We ran HSE06 hybrid DFT on Bi2Sc2Hf3S12 [C2/m] and found that its computed bandgap is 2.09 eV. When D022 VAl3 [I4/mmm] (at 12 GPa) is calculated with r2SCAN meta-GGA, the volumetric strain is -7.486 %. When Sr3Ca4Al7 [R-3m] is calculated with r2SCAN meta-GGA, the crystal density is 2.61 g/cc, the atomisation energy per atom is 3.02 eV per atom and the D(E_F) is 0.62 per eV per atom. When Li2F [P-3m1] is calculated with SevenNet-0 (machine-learned potential), the ΔH_f is -1.82 eV per atom. When Na11Ni5O16 [Cm] is calculated with r2SCAN+U, the crystal density is 4.07 g/cc and the signed distance to the hull of all other phases (positive above) is 90 meV/atom. We ran r2SCAN meta-GGA on CaHgF4 [Cmmm] (remark: doubtful) and found that its directionally averaged hole effective mass (harmonic mean) is 2.323 m₀. We ran r2SCAN meta-GGA on Cu4NiO5 [I4/m] and found that its ΔH_f is -0.72 eV per atom. When CrNb3S6 [P6_322] is calculated with DFT (PBE), the average volume per atom is 17.6 Å³/atom.